| Compound | Symmetry | System | Functional | Remark | Result |
|---|---|---|---|---|---|
| rutile TiO2 | P42/mnm | Pd on Ti's site | HSE06 | further charges may be stable | emission linewidth at 300 K for hole capture by the -1 charge state 0.68 eV |
| Na₂Ni(CO₃)₂ | #148 | - | HSE06 | - | largest absolute integrated magnetization in any Ni atomic sphere 1.75 Bohr magnetons |
| MnNb3O8 | Cm | - | r2SCAN+U | - | energy above the ground-state hull 60 meV/atom; density ρ 4.65 g/cc |
| Li₂PbGeS₄ | #121 | - | revPBE | - | formation energy per atom -0.78 eV atom⁻¹ |
| a-InGaZnO₄ | - | phosphorus replacing oxygen (P(O)), arithmetic mean over sites | HSE06 | this method missed its lab check; a learned potential made the glass; often inside a band | vertical level position in the gap measured from EV, charge change 0 to -1 3.04 eV; EC − Et, vertical transition 0 → -1 -0.35 eV |
| C15H10BrClO | P-1 | - | r2SCAN+rVV10 | - | V/N 10.8 Å³/atom |
| melt-quenched amorphous (SnO₂)₀.₈₃(Ga₂O₃)₀.₁₂₃(In₂O₃)₀.₀₄₇ | - | - | r2SCAN+rVV10 | a learned potential made the glass | density ρ 6.41 g/cc |
| defect chalcopyrite CdGa₂S₄ | #82 | - | AMSET without the carriers' screening of phonons (r2SCAN's bands fitted to HSE06's, with spin-orbit coupling) | - | polar optical phonon (POP) fraction of intrinsic electron scattering at 900 K 95 %; AMSET peak σS² along the most favourable axis divided by σS² along the least favourable axis at equal n-type doping and 900 K 1.2; AMSET power factor at 900 K and optimal electron doping along the most favourable axis 4.1 μW/(cm K²); σ (AMSET, ne = 10¹⁹ cm⁻³, T = 900 K) 43 S/cm; AMSET carrier mobility at an n-type doping level of 10¹⁹ cm⁻³ and T = 900 K 27 cm² V⁻¹ s⁻¹ |